{"formula": "SrMgBiF", "sg": "P4/nmm", "xc": "HSE06+SOC", "undoped carriers of each sign (600 K) [per cm³]": 1.4e+16, "undoped carriers of each sign (900 K) [per cm³]": 3.7e+17}
{"formula": "GeRuS", "sg": "No. 31", "xc": "HSE06+SOC", "undoped carriers of each sign (900 K) [per cm³]": 6.9e+16}
{"formula": "spinel MgSc2Se4", "sg": "Fd-3m", "xc": "r²SCAN+SOC", "undoped carriers of each sign (900 K) [per cm³]": 1.5e+16}
{"formula": "NbRhGe", "sg": "Pnma", "xc": "HSE06+SOC", "undoped carriers of each sign (300 K) [per cm³]": 4e+20, "undoped carriers of each sign (600 K) [per cm³]": 5e+20, "undoped carriers of each sign (900 K) [per cm³]": 6.8e+20}
{"formula": "ZnMg2N2", "sg": "No. 139", "xc": "HSE06+SOC", "undoped carriers of each sign (900 K) [per cm³]": 8.7e+16}
{"formula": "SnIn2Te", "sg": "No. 122", "xc": "HSE06+SOC", "undoped carriers of each sign (300 K) [per cm³]": 2.5e+16, "undoped carriers of each sign (600 K) [per cm³]": 4.7e+17, "undoped carriers of each sign (900 K) [per cm³]": 1.9e+18}
{"formula": "TiS2", "sg": "R-3m", "xc": "HSE06+SOC", "undoped carriers of each sign (300 K) [per cm³]": 2.2e+14, "undoped carriers of each sign (600 K) [per cm³]": 2.7e+17, "undoped carriers of each sign (900 K) [per cm³]": 3.9e+18}
{"formula": "Cu2GeO3", "sg": "No. 44", "xc": "HSE06+SOC", "undoped carriers of each sign (900 K) [per cm³]": 5.7e+16}
{"formula": "Ga2Hf", "sg": "No. 141", "xc": "r²SCAN+SOC", "remark": "The undoped crystal's own electrons and holes change the coefficient by 10 μV/K or more up to 10²¹ per cm³ at 300 K, up to 10²¹ at 600 K and up to 10²¹ at 900 K, and the second set's often at heavier doping and lower temperature too. Those values hang on the overlap, and on giving electrons and holes the same relaxation time. HSE06 gives these bands no gap", "undoped carriers of each sign (300 K) [per cm³]": 3.4e+21, "undoped carriers of each sign (600 K) [per cm³]": 3.4e+21, "undoped carriers of each sign (900 K) [per cm³]": 3.5e+21}
{"formula": "Rh2NbYSb2", "sg": "No. 31", "xc": "r²SCAN+SOC", "remark": "The undoped crystal's own electrons and holes change the coefficient by 10 μV/K or more up to 10¹⁸ per cm³ at 600 K and up to 10¹⁹ at 900 K, and the second set's often at heavier doping and lower temperature too. Those values hang on the gap, and on giving electrons and holes the same relaxation time. HSE06 gives these bands a gap of 1.07 eV", "undoped carriers of each sign (600 K) [per cm³]": 9.5e+16, "undoped carriers of each sign (900 K) [per cm³]": 2.2e+18}
{"formula": "Mg2ZnP2", "sg": "P3m1", "xc": "HSE06+SOC", "undoped carriers of each sign (900 K) [per cm³]": 3.5e+15}
{"formula": "CuBiO2", "sg": "No. 11", "xc": "r²SCAN+SOC", "remark": "The undoped crystal's own electrons and holes change the coefficient by 10 μV/K or more up to 10¹⁹ per cm³ at 900 K, and the second set's often at heavier doping and lower temperature too. Those values, of which some even have their sign reversed, hang on the gap, and on giving electrons and holes the same relaxation time. r2SCAN usually makes a gap too narrow. HSE06 gives these bands a gap of 1.75 eV", "undoped carriers of each sign (600 K) [per cm³]": 1.4e+16, "undoped carriers of each sign (900 K) [per cm³]": 6.1e+17}
{"formula": "Ta3N5", "sg": "No. 63", "xc": "r²SCAN+SOC", "undoped carriers of each sign (900 K) [per cm³]": 5.3e+15}
{"formula": "SbSeI", "sg": "Pnma", "xc": "r²SCAN+SOC", "remark": "The undoped crystal's own electrons and holes change the coefficient by 10 μV/K or more up to 10¹⁸ per cm³ at 900 K, and the second set's often at heavier doping and lower temperature too. Those values hang on the gap, and on giving electrons and holes the same relaxation time. r2SCAN usually makes a gap too narrow. HSE06 gives these bands a gap of 1.81 eV", "undoped carriers of each sign (900 K) [per cm³]": 3.7e+16}
{"formula": "ZrSn2Se4", "sg": "Pbam", "xc": "HSE06+SOC", "undoped carriers of each sign (600 K) [per cm³]": 9.1e+15, "undoped carriers of each sign (900 K) [per cm³]": 4.2e+17}